Crystal	Space group	Method	Bulk modulus [GPa]
Mn₃O₆W	R-3, #148	r²SCAN+U+rVV10	140